Calculated properties

Formula	Symmetry	System	measured	Theory	Remark	Result
InBaLi	I4/mmm	-	-	r2SCAN meta-GGA	-	Vzz(Li) -0.21 ×10²¹ V/m²; η of the EFG at Li 0.89; absolute value of eQV_zz/h at the lithium nucleus 0.204 MHz; highest nuclear quadrupole resonance frequency of lithium 0.115 MHz; Vzz(Ba) 3.99 ×10²¹ V/m²; η of the EFG at Ba 0.00
Al2Au2Sc	P4/nmm	-	-	r2SCAN meta-GGA	-	Sc 3d PDOS per atom integrated over occupied states 1.8; Sc 3d-band center vs. EF (occupied states) -1.59 eV; Au 5d PDOS per atom integrated over occupied states 9.6; Au 5d-band center vs. EF (occupied states) -5.75 eV; Al 3p PDOS per atom integrated over occupied states 2.5; Al 3p-band center vs. EF (occupied states) -3.56 eV
BiAl2Ga4	C2/m	-	-	r2SCAN meta-GGA	-	Ga 4s PDOS per atom integrated over occupied states 1.2; Ga 4s-band center vs. EF (occupied states) -5.65 eV; Ga 4p PDOS per atom integrated over occupied states 1.9; Ga 4p-band center vs. EF (occupied states) -3.97 eV; Al 3p PDOS per atom integrated over occupied states 1.9; Al 3p-band center vs. EF (occupied states) -4.48 eV
Fe6ScGe6(0001)	P6/mmm	terminated by a half-occupied layer of Ge over Ge	-	r2SCAN meta-GGA	-	mean of the two principal surface stresses (tension positive) 2.5 N/m
InBr(010) covered by HoRh(110)	-	-	-	r2SCAN+rVV10	this method failed a lab check: work of separation	work of separation W_sep 1.38 J/m^2
Bi3Sr4SbO12	P-1	-	-	r2SCAN meta-GGA	-	magnetization M 0.0 Bohr magnetons per atom
Co5MoTaW	Cm	-	-	r2SCAN meta-GGA	without LO-TO splitting	highest phonon wavenumber at q = 0 (without LO–TO splitting) 277 cm^-1
Zr2TiPd3	Imma	-	-	r2SCAN meta-GGA	-	average Zr Bader charge 1.33 e; average Ti Bader charge 1.49 e; average Pd Bader charge -1.38 e
MgCu2-type Pd2Ba	-	electrons as charge carriers	-	HSE06 with spin–orbit coupling	-	thermopower at 600 K for a doping level of 1e+18 cm⁻³ -41 uV/K; thermopower at 600 K for a doping level of 1e+19 cm⁻³ -41 uV/K; thermopower at 600 K for a doping level of 1e+20 cm⁻³ -44 uV/K; thermopower at 600 K for a doping level of 1e+21 cm⁻³ -54 uV/K
NbScPb2O6	C2/m	-	-	GGA-PBEsol	-	formation energy -2.4 eV/atom
CdPd5	P4/mmm	-	-	GGA-PBEsol	-	C33 209.3 GPa; C44 85.65 GPa; Poisson's ratio (Hill) 0.383; longitudinal sound velocity vl (polycrystalline) 4.505 km/s; polycrystalline transverse sound velocity 1.959 km/s; elastic Debye temperature θD 266.1 K
C2S2F4	Pbca	As substituting for S (As_S)	-	r2SCAN+rVV10, against HSE06's band edges	relaxed again to a volume 10% smaller than its try's	donor ionization energy 4.24 eV; EA − EV 3.56 eV; deepest defect level measured from the nearest band edge 0.99 eV; photon energy ħω_max at the maximum of the defect emission band 2.99 eV; classical capture barrier 3.92 eV
pyrite-type TiO2	Pa-3	-	TiO2 (anatase, I41/amd): electron mass 1 m_e (single crystal)	WC	-	electron effective mass m* 0.77 m₀
double perovskite TaGaCa2O6	-	-	-	r2SCAN meta-GGA	-	r.m.s. amplitude of vibration of tantalum parallel to the a axis at 298 K 0.054 Å; root-mean-square displacement of tantalum atoms along b at 298 K 0.053 Å; root-mean-square displacement of tantalum along the c axis at 298 K 0.053 Å; r.m.s. amplitude of vibration of oxygen parallel to the a axis at 298 K 0.076 Å; root-mean-square displacement of oxygen atoms along b at 298 K 0.077 Å; root-mean-square displacement of oxygen along the c axis at 298 K 0.077 Å
Ni2Mg3Y	C2/m	-	-	r2SCAN meta-GGA	-	reflectance dip wavelength 480 nm; reflectance R(λ_dip) 54 %
M-Nb2O5	I4/mmm	-	Nb2O5 (phase not stated): band gap 3.4 eV (approximate)	r2SCAN meta-GGA	-	computed bandgap energy 2.0 eV
CdPb2I6	P-31m	-	-	r2SCAN+rVV10	-	energy above the ground-state hull 11 meV atom⁻¹; cohesive energy (E_coh) 2.52 eV/atom; ρ 5.85 g/cc; formation energy with SOC -0.651 eV/atom
PdCs2I2Br4	I4/mmm	-	-	r2SCAN+rVV10	-	average Cs Bader charge 0.85 e; average Pd Bader charge 0.48 e; average I Bader charge -0.12 e; average Br Bader charge -0.49 e
I4/m Ta4N5(001) on Fm-3m PbSe(100)	-	-	-	r2SCAN+rVV10	-	shortest nearest-neighbor distance across the interface 2.78 Å
AlSb(110)/InGaSb2(112) [zincblende (110)]	-	-	-	r2SCAN+rVV10	not checked against measurements	hole barrier from AlSb into InGaSb2 -0.54 eV; electron barrier from InGaSb2 into AlSb 0.86 eV
KBiC2O6	C2/c	-	-	r2SCAN shifted to the HSE06 gap	-	direct optical absorption onset E_onset at 1 μm⁻¹ 5.87 eV; computed offset of the absorption onset above the band gap 0.11 eV; direct optical absorption onset E_onset at 10 μm⁻¹ 6.05 eV; direct optical absorption coefficient α at λ = 589 nm 0.00 per μm; maximum theoretical PV efficiency for a 0.5-micrometer-thick absorber (direct absorption only) 0.0 %
a-As42Se35Te23	-	-	-	r2SCAN+rVV10	a learned potential made the glass	mass density 4.828 g/cc; Young's modulus E 17.668 GPa; average number of nearest neighbors per atom 2.450; avg. bond length 2.520 Å; energy of formation ΔEf 0.028 eV/atom
InNaCl2F2	P2/c	-	-	HSE06 hybrid DFT	-	computed lowest direct bandgap 4.97 eV; computed band gap with SOC 4.97 eV
delafossite AlAgO2	R-3m	-	-	HSE06 with spin-orbit coupling where it matters, at 300 K	-	HSE06 hole DOS mass 9.11 m₀
monoclinic HfO2	-	Si substituting for Hf complexed with Si substituting for Hf (Si_Hf–Si_Hf)	-	HSE06 hybrid DFT	some electrons of Si_Hf–Si_Hf(-4) may be the host's own; Si_Hf–Si_Hf(-4) may not be converged; some electrons of Si_Hf(-2) may be the host's own	pair binding energy for Si_Hf^{2-} + Si_Hf^{2-} ⇌ (Si_Hf-Si_Hf)^{4-} (positive = bound) -0.37 eV
CaTi2SnO6	Amm2	-	-	r2SCAN meta-GGA	signs depend on the cell's orientation	second-order non-linear optical coefficient d31 21.9 pm/V; second-order non-linear optical coefficient d32 21.3 pm/V; second-order non-linear optical coefficient d33 8.90 pm/V
CoCaGe	P4/nmm	external pressure of 6 GPa	-	LAK	-	D(E) averaged from about 0.2 eV below to about 0.2 eV above EF 0.490 states/eV per atom
Sc2GeN	P63/mmc	-	-	r2SCAN meta-GGA	-	formation energy -1.4 eV/atom
Sn3Sr2	Immm	-	-	r2SCAN meta-GGA	-	⟨V_Bader⟩(Sr) 22.0 Å^3; ⟨V_Bader⟩(Sn) 40.0 Å^3
Zn3AgLa2Ge4	P-4m2	-	-	r2SCAN meta-GGA	-	C11 127 GPa; C12 60.2 GPa; C13 56.0 GPa; C33 143 GPa; C44 48.5 GPa; C66 31.5 GPa
Sn5Ni2Mg4	P2/m	-	-	r2SCAN meta-GGA	-	spectral width of the indefinite-permittivity range 0.00 eV; absorptive part ε2 of the interband dielectric function averaged from 800 to 2500 nm 57
Ru2FeSc3	P4/mmm	-	-	r2SCAN meta-GGA	-	largest sphere-integrated spin magnetisation 2.78 μ_B